{"compound": "UPH", "space_group": "P-6m2", "method": "r2SCAN", "ρλ along the worst axis [×10⁻¹⁶ Ω m²]": 458, "transport spin polarization [%]": 54}